MACE-MPA-0 (machine-learned potential) run on Al5Ni2Ti (space group I4/mmm) finished: unit cell volume (Z = 2) = 221.5 Å³
DFT-r2SCAN run on ordered TiSi0.5Ge1.5 (space group Pc) finished: unit cell volume = 184.4 Å³, number of atoms in the cell = 12
r2SCAN+rVV10 run on HgBiCsTe3 (space group Cmcm) finished: unit-cell volume = 894.0 Å³, number of formula units Z = 4
DFT-PBEsol run on VZr2N3 (space group I4/mmm) (remark: not the ground state) finished: unit cell volume = 131.5 Å³, number of formula units Z = 2
DFT-PBEsol run on WSeO6 (space group P6/mmm) finished: volume of the conventional unit cell = 346.1 Å³, number of atoms in the cell = 24, volume per atom = 14.42 Å³
DFT-r2SCAN run on SrSiO3 (space group P212121) finished: cell volume V (Z = 4) = 284.2 Å³
DFT-r2SCAN run on IrSmGe2 (space group Immm) finished: unit cell volume (32 atoms) = 621.8 Å³
DFT-r2SCAN run on SnHf2SiO8 (space group P2/m) finished: cell volume = 134.3 Å³, number of formula units Z = 1
DFT-PBE run on sudburyite (PdSb) (space group P63/mmc) finished: volume of the unit cell (Z = 2) = 84.55 Å³, volume per atom = 21.14 Å³
r2SCAN+rVV10 run on RbLiMg2I6 (space group P-31m) finished: unit cell volume = 394.8 Å³, number of atoms in the cell = 10
PET-OMat-S (machine-learned potential) run on Ir3Li (space group Imm2) finished: unit-cell volume (Z = 2) = 110.9 Å³
HISS run on SnO2 (space group C2/m) finished: volume of the conventional unit cell = 224.6 Å³, number of atoms in the cell = 18
r2SCAN50 run on ordered In0.6Al0.4As (space group R3m) finished: cell volume (hexagonal axes) = 760.1 Å³, number of atoms in the cell = 30, volume per atom = 25.34 Å³
DFT-r2SCAN run on Ga3Ti5 (space group I4/mcm) finished: conventional cell volume (Z = 4) = 527.0 Å³
PBE+D3(BJ) run on GaInN2 (space group P-4m2) finished: unit cell volume = 54.09 Å³, number of formula units Z = 1, volume per atom = 13.52 Å³
PET-OMat-S (machine-learned potential) run on ZnLiKS2 (space group I-4m2) finished: volume of the conventional unit cell = 211.2 Å³, number of atoms in the cell = 10
optB88-vdW run on NiB (space group I41/amd) finished: conventional cell volume (Z = 8) = 130.2 Å³
r2SCAN+rVV10 run on CdSeO3 (space group Pnma) finished: unit cell volume (20 atoms) = 267.6 Å³
DFT-r2SCAN run on Zr3Fe5Co3Al (space group R3m) finished: conventional cell volume (hexagonal axes) = 504.7 Å³, number of atoms in the cell = 36
PET-MAD-S 1.6 (machine-learned potential) run on ThY (space group P4/mmm) finished: unit cell volume (2 atoms) = 64.17 Å³
DFT-PBEsol run on InH2F (space group P4/mmm) finished: conventional cell volume = 60.50 Å³, number of formula units Z = 1, volume per atom = 15.13 Å³
DFT-r2SCAN run on MoMnO4 (space group Pnma) finished: volume of the conventional unit cell = 336.0 Å³, number of formula units Z = 4, volume per atom = 14.00 Å³
DFT-PBE run on CuGaS2 (space group R3m) finished: unit-cell volume (hexagonal axes, Z = 3) = 236.2 Å³, volume per atom = 19.68 Å³
DFT-PBE run on ordered LiBr0.75Cl0.25 (space group Pm-3m) finished: cell volume V = 160.1 Å³, number of atoms in the cell = 8
r2SCAN+rVV10 run on TiNb2Mo (space group Fm-3m) finished: conventional cell volume (16 atoms) = 269.6 Å³, volume per atom = 16.85 Å³
SCAN run on ZnMgO2 (space group P-4m2) finished: unit cell volume = 46.96 Å³, number of formula units Z = 1, volume per atom = 11.74 Å³
DFT (LDA) run on Na2RbSbO4 (space group I-42m) finished: unit cell volume = 255.8 Å³, number of atoms in the cell = 16
DFT-r2SCAN run on ZrMo3N4 (space group P-3m1) finished: volume of the unit cell = 83.87 Å³, number of formula units Z = 1, volume per atom = 10.48 Å³
DFT-r2SCAN run on OsZrGe (space group P-62m) finished: unit cell volume (9 atoms) = 149.5 Å³, volume per atom = 16.61 Å³
DFT-PBEsol run on ScBa2AsO6 (space group Fm-3m) finished: unit cell volume = 505.6 Å³, number of formula units Z = 4
DFT-r2SCAN run on W5TaNa2N8 (space group P3m1) finished: unit cell volume (16 atoms) = 168.5 Å³
DFT-PBEsol run on Ge2BiSbSe5 (space group Cm) finished: cell volume (Z = 2) = 464.8 Å³